Computed values

Crystal  Method  Remark  Result
junction between In0.125Ga0.875As0.9375P0.0625 and Al0.6875Ga0.3125As0.75P0.25 on GaAs(110)  HSE06+SOC  -  electron barrier from the first layer into the second 0.278 eV; hole barrier from the first layer into the second 0.509 eV; theoretical first layer's gap 1.176 eV; theoretical second layer's gap 1.962 eV
junction between PbHfO3 and PbSnO3 on BaSnO3(001)  a dielectric-dependent hybrid+SOC  this method failed a lab check: barrier for electrons  electron barrier from the first layer into the second -0.628 eV
junction between Ge and Zn0.5Cd0.25Mg0.25S0.6875Se0.3125 on Ge(110)  HSE06+SOC  this method failed a lab check: barrier for electrons  electron barrier from the first layer into the second -0.010 eV
junction between InAs and Al0.5625Ga0.4375As0.5Sb0.5 on InP(001)  HSE06+SOC  -  electron barrier from the first layer into the second 1.22 eV; hole barrier from the first layer into the second -0.00672 eV; theoretical first layer's gap 0.319 eV; theoretical second layer's gap 1.53 eV
β-Al0.5Ga1.5O3/β-Al1.5Ga0.5O3 on β-Al0.5Ga1.5O3(−201)  a dielectric-dependent hybrid+SOC  -  electron barrier from the first layer into the second 0.887 eV; theoretical first layer's gap 5.55 eV; theoretical second layer's gap 6.79 eV
junction between Si1−xSnx (x = 0.0625) and Si1−xGex (x = 0.25) on Si(110)  HSE06+SOC  -  electron barrier from the first layer into the second 0.134 eV; hole barrier from the first layer into the second -0.006 eV; theoretical first layer's gap 0.778 eV; theoretical second layer's gap 0.907 eV
junction between CdS and Cd0.4375Mg0.5625S0.4375Se0.5625 on InP(110)  HSE06+SOC  -  electron barrier from the first layer into the second 0.612 eV; hole barrier from the first layer into the second 0.039 eV; theoretical first layer's gap 2.087 eV; theoretical second layer's gap 2.737 eV
junction between Al0.4375Ga0.5625As0.9375Sb0.0625 and GaAs on GaAs(001)  HSE06+SOC  -  electron barrier from the first layer into the second -0.342 eV; hole barrier from the first layer into the second -0.119 eV; theoretical first layer's gap 1.765 eV; theoretical second layer's gap 1.304 eV